First-principles data

At the DFT-r2SCAN level, the NbCuGa2 (111) surface (space group P4/mmm, tetragonal) (terminated by NbCuGa2 over NbCuGa2) shows a perpendicular relaxation of the outermost gallium atoms away from the slab's central plane of 0.21 Å, a perpendicular relaxation of the outermost niobium atoms away from the slab's central plane of -0.15 Å and a perpendicular relaxation of the outermost copper atoms away from the slab's central plane of 0.06 Å.

At the r²SCAN+rVV10 level, the v_O⁰ defect in C7H8O2S (space group P2_1/c, monoclinic) (site 4e at 0.04 0.6 0.18, O-rich) shows a formation energy E_f of 2.45 eV.

According to DFT-r2SCAN, LiMgPt2Al2 (space group P-3m1, trigonal) has a magnetic moment per atom of 0.00 μB/atom.

At the r²SCAN with HSE06 band edges level, Sb on Ge's site in Mg2GeS4 (space group Pnma) shows a free-to-bound emission linewidth at 300 K (hole capture in charge state 0) of 0.47 eV.